{"compound": "Ag2CuSnS4", "space_group": "Fmm2", "method": "BEEF-vdW", "cell volume V [Å³]": 746.4, "number of atoms in the cell": 32}
{"compound": "LiLuRhSb", "space_group": "F-43m", "method": "SevenNet-0 (machine-learned potential)", "unit cell volume (16 atoms) [Å³]": 285.3, "volume per atom [Å³]": 17.83}
{"compound": "tetragonal BiNaO2", "space_group": "P4mm, tetragonal", "method": "GGA-PBE", "unit cell volume (Z = 1) [Å³]": 67.51, "volume per atom [Å³]": 16.88}
{"compound": "tetragonal CuMo", "space_group": "P4/mmm, tetragonal", "method": "GGA-PBE", "volume of the unit cell (Z = 1) [Å³]": 27.70}
{"compound": "triclinic Ba9C6N20O15Si12", "space_group": "P1, triclinic", "method": "PBE0", "unit cell volume [Å³]": 964.7, "number of formula units Z": 1}
{"compound": "cubic perovskite CsF3Hg", "method": "PET-MAD-S 1.6 (machine-learned potential)", "volume of the conventional unit cell [Å³]": 96.47, "number of atoms in the cell": 5}
{"compound": "rhombohedral Bi3O6Sc", "space_group": "R-3, rhombohedral", "method": "r²SCAN", "cell volume (hexagonal axes, Z = 6) [Å³]": 963.0}
{"compound": "monoclinic Cu2S3Sn", "space_group": "Cc, monoclinic", "method": "MACE-MPA-0 (machine-learned potential)", "unit cell volume (24 atoms) [Å³]": 488.6}
{"compound": "Ca2IrRhZn4", "space_group": "Amm2", "method": "HSEsol+SOC", "cell volume V [Å³]": 300.6, "number of formula units Z": 2}
{"compound": "cubic Ac2PbZn", "space_group": "Fm-3m, cubic", "method": "PET-OMat-S (machine-learned potential)", "unit-cell volume [Å³]": 535.4, "number of atoms in the cell": 16}
{"compound": "Na2(O2)Cl", "space_group": "C2/m", "method": "r²SCAN", "conventional cell volume (10 atoms) [Å³]": 169.4}
{"compound": "monoclinic N2O8SrTi", "space_group": "C2/c, monoclinic", "method": "GGA-PBEsol", "unit-cell volume (48 atoms) [Å³]": 548.2}